Simulation summary

At the GGA-PBE level, Co3S2Sn2 [No. 166] shows a unit-cell volume (hexagonal axes, 21 atoms) of 331.4 Å³. At the r²SCAN level, CaCuNiSi [No. 160] shows a unit cell volume (hexagonal axes, 12 atoms) of 207.8 Å³ and a volume per atom of 17.32 Å³. According to r²SCAN+U, Ca10CoCr9O40 [No. 5] has a cell volume V (Z = 2) of 1646 Å³. At the r²SCAN level, TaCoIr [P63/mmc] shows a volume of the unit cell of 83.40 Å³ and a number of atoms in the cell of 6.